Zr2ZnB2 (space group Cmmm, No. 65) / r²SCAN / average QTAIM atomic volume of Zr 13.6 Å^3 / average QTAIM atomic volume of Zn 18.7 Å^3 / average QTAIM atomic volume of B 11.0 Å^3
monoclinic EuSi(PO<sub>4</sub>)<sub>2</sub> (space group C2/m, no. 12) / r²SCAN / electron DOS effective mass 0.33 mₑ / effective density of states for electrons at room temperature 4.8e+18 per cm³ / energy offset of the next same-spin conduction band 1.19 eV / energy separation to the opposite-spin conduction band minimum 0.27 eV / hole DOS effective mass 42 mₑ / effective valence band density of states (300 K) 6.8e+21 per cm³
rhombohedral MgCo<sub>4</sub>O<sub>8</sub> (space group R3m, no. 160) / r²SCAN+U / maximum spin moment within an atomic sphere 2.45 μ_B
orthorhombic KV<sub>4</sub>O<sub>10</sub> (space group Cmcm, no. 63) / r²SCAN+U / average QTAIM atomic volume of K 20.0 Å^3 / average QTAIM atomic volume of V 6.8 Å^3 / average QTAIM atomic volume of O 14.6 Å^3
orthorhombic LaAu<sub>3</sub>Al<sub>2</sub> (space group Cmcm, no. 63) / r²SCAN / first-neighbor distance r(Au–Al) 2.51 Å / first-neighbor distance r(La–Au) 3.22 Å
Cu<sub>2</sub>MgSiSe<sub>3.583</sub>S<sub>0.417</sub> (space group Pmn2<sub>1</sub>, no. 31), random alloy / r²SCAN / mixing energy 2.7 meV per atom / alloy interaction parameter 0.057 eV per shared site / crystal density 4.57 g/cc / relative volume deviation from Vegard's law 0.0 %
C15b NdMgNi<sub>4</sub> / r²SCAN / color coordinate L* 80 / redness (a*) 3 / CIELAB yellow-blue coordinate b* 9 / chroma in the CIE L*a*b* colour space 9
WMoO6, sheet, +1.6% biaxial strain in its plane / r²SCAN / CBM effective mass 0.67 mₑ